Computed values

We ran a dielectric-dependent hybrid + SOC on the Sr0.5Pb0.5TiO3/SrGeO3 interface on a (001) SrGeO3 substrate and found that its hole barrier from the first layer into the second is 1.472 eV, its theoretical first layer's gap is 2.214 eV and its theoretical second layer's gap is 2.571 eV. We ran HSE06 + SOC on the InAlP (37.5% In)/InAlP (62.5% In) interface on a (001) GaAs substrate and found that its hole barrier from the first layer into the second is -0.161 eV, its theoretical first layer's gap is 2.141 eV and its theoretical second layer's gap is 2.185 eV. We ran a dielectric-dependent hybrid + SOC on the KNbO3/AgTaO3 interface on a (001) KNbO3 substrate and found that its hole barrier from the first layer into the second is -0.483 eV, its theoretical first layer's gap is 2.889 eV and its theoretical second layer's gap is 3.225 eV. When ZnO/Mg0.1875Zn0.8125O on ZnO(10−10) is calculated with HSE06 + SOC (remark: this method failed a lab check: barrier for holes), the hole barrier from the first layer into the second is 0.141 eV. When the Zn0.4375Cd0.5625S0.75Te0.25/In0.4375Ga0.5625As0.8125Sb0.1875 interface on a (110) InP substrate is calculated with HSE06 + SOC, the hole barrier from the first layer into the second is -0.928 eV, the theoretical first layer's gap is 1.593 eV and the theoretical second layer's gap is 0.523 eV. When the β-(Al0.625Ga0.375)2O3/β-(Al0.125Ga0.875)2O3 interface on a (010) β-AlGaO3 substrate is calculated with a dielectric-dependent hybrid + SOC (remark: this method failed a lab check: barrier for holes), the hole barrier from the first layer into the second is -0.105 eV. We ran HSE06 + SOC on the GeSn (12.5% Sn)/Si0.75Ge0.125Sn0.125 interface on a (001) Si0.59Ge0.41 substrate and found that its hole barrier from the first layer into the second is 0.702 eV and its theoretical second layer's gap is 0.724 eV.